Computed values

| formula | space group | functional | result |
|---|---|---|---|
| monoclinic IrHCl₆ | #12 | r²SCAN+rVV10 | Ir 5d contribution to N(E$_{F}$) in states per eV per Ir atom 1.49; H 1s contribution to N(E$_{F}$) in states per eV per H atom 0.004; Cl 3p contribution to N(E$_{F}$) in states per eV per Cl atom 0.38 |
| V$_{5}$Co | Cmmm, #65 | DFT-r2SCAN | V 3d contribution to N(E$_{F}$) in states per eV per V atom 0.85; Co 3d contribution to N(E$_{F}$) in states per eV per Co atom 0.39 |
| HfRhPdCu | Pmmm, #47 | DFT-r2SCAN | Hf 5d contribution to N(E$_{F}$) in states per eV per Hf atom 0.29; Rh 4d contribution to N(E$_{F}$) in states per eV per Rh atom 0.053; Pd 4d contribution to N(E$_{F}$) in states per eV per Pd atom 0.035; Cu 3d contribution to N(E$_{F}$) in states per eV per Cu atom 0.056 |
| CaTiPt$_{2}$Zn | I$\bar{4}$m2, #119 | DFT-r2SCAN | Ca 3d contribution to N(E$_{F}$) in states per eV per Ca atom 0.42; Ti 3d contribution to N(E$_{F}$) in states per eV per Ti atom 1.61; Pt 5d contribution to N(E$_{F}$) in states per eV per Pt atom 0.20; Zn 3d contribution to N(E$_{F}$) in states per eV per Zn atom 0.008 |
| ZrIr$_{4}$Si$_{2}$ | Pnma, #62 | DFT-r2SCAN | Zr 4d contribution to N(E$_{F}$) in states per eV per Zr atom 0.62; Ir 5d contribution to N(E$_{F}$) in states per eV per Ir atom 0.49; Si 3p contribution to N(E$_{F}$) in states per eV per Si atom 0.18 |
| LiBa$_{2}$Ag$_{4}$Al$_{5}$ | Amm2, #38 | DFT-r2SCAN | Ba 5d contribution to N(E$_{F}$) in states per eV per Ba atom 0.73; Ag 4d contribution to N(E$_{F}$) in states per eV per Ag atom 0.050; Al 3p contribution to N(E$_{F}$) in states per eV per Al atom 0.40 |
| FeGa$_{4}$Al | I4/mcm, #140 | DFT-r2SCAN | Fe 3d contribution to N(E$_{F}$) in states per eV per Fe atom 0.71; Ga 4s contribution to N(E$_{F}$) in states per eV per Ga atom 0.055; Ga 4p contribution to N(E$_{F}$) in states per eV per Ga atom 0.22; Al 3p contribution to N(E$_{F}$) in states per eV per Al atom 0.083 |
| Ag$_{5}$Zn$_{4}$Ga | P4/mmm, #123 | DFT-r2SCAN | Ag 4d contribution to N(E$_{F}$) in states per eV per Ag atom 0.036; Zn 3d contribution to N(E$_{F}$) in states per eV per Zn atom 0.004; Ga 4s contribution to N(E$_{F}$) in states per eV per Ga atom 0.12; Ga 4p contribution to N(E$_{F}$) in states per eV per Ga atom 0.32 |
| PtAgSb6 | C2/m | r²SCAN+rVV10 | Pt 5d contribution to N(E$_{F}$) in states per eV per Pt atom 0.33; Ag 4d contribution to N(E$_{F}$) in states per eV per Ag atom 0.16; Sb 5s contribution to N(E$_{F}$) in states per eV per Sb atom 0.067; Sb 5p contribution to N(E$_{F}$) in states per eV per Sb atom 0.39 |
| Mg$_{2}$Bi | P4/nmm, #129 | r²SCAN+rVV10 | Bi 6s contribution to N(E$_{F}$) in states per eV per Bi atom 0.049; Bi 6p contribution to N(E$_{F}$) in states per eV per Bi atom 0.30 |
| Ba$_{2}$MgZn$_{3}$In$_{4}$ | P$\bar{4}$m2, #115 | DFT-r2SCAN | Ba 5d contribution to N(E$_{F}$) in states per eV per Ba atom 0.56; Zn 3d contribution to N(E$_{F}$) in states per eV per Zn atom 0.010; In 5s contribution to N(E$_{F}$) in states per eV per In atom 0.045; In 5p contribution to N(E$_{F}$) in states per eV per In atom 0.58 |
| ZrRhIr | P6$_{3}$/mmc, #194 | DFT-r2SCAN | Zr 4d contribution to N(E$_{F}$) in states per eV per Zr atom 0.36; Rh 4d contribution to N(E$_{F}$) in states per eV per Rh atom 0.54; Ir 5d contribution to N(E$_{F}$) in states per eV per Ir atom 0.61 |